DFT results

| Crystal | Space group | Functional | Remark | Result |
|---|---|---|---|---|
| BaSrC2O6 | P21/m | DFT-HSE06 | - | conventional cell volume 294.9 Å³; number of formula units Z 2 |
| InAl2GaAs2Sb2 | Pm | PET-OMAD-S (machine-learned potential) | - | conventional cell volume 216.6 Å³; number of formula units Z 1; volume per atom 27.08 Å³ |
| LiTaPtZn | F-43m | PET-OMat-S (machine-learned potential) | - | conventional cell volume (Z = 4) 235.8 Å³ |
| Cs2Mg2SnTe4 | C2/m | MS0 | - | conventional cell volume (Z = 2) 699.2 Å³ |
| Ge | Cmmm | DFT-PBEsol | doubtful | conventional cell volume 36.77 Å³; number of atoms in the cell 2 |
| Fe4CoNi2 | Fmm2 | PET-OMat-S (machine-learned potential) | - | conventional cell volume 317.4 Å³; number of atoms in the cell 28; volume per atom 11.34 Å³ |
| L10 FePd | - | DFT-r2SCAN | - | conventional cell volume 27.38 Å³; number of formula units Z 1 |
| La2YRu | Cmcm | DFT-r2SCAN | - | conventional cell volume 473.6 Å³; number of atoms in the cell 16 |
| NbCrN2 | Pmm2 | DFT-PBEsol | - | conventional cell volume 37.14 Å³; number of formula units Z 1 |
| Na2MgTe2 | Ibam | r2SCAN+rVV10 | - | conventional cell volume 610.8 Å³; number of formula units Z 4 |
| GeMnO3 | R-3 | rev-vdW-DF2 | - | conventional cell volume (hexagonal axes, 30 atoms) 393.1 Å³ |
| Na3SbO4 | I-43m | DFT-r2SCAN | - | conventional cell volume 212.5 Å³; number of formula units Z 2 |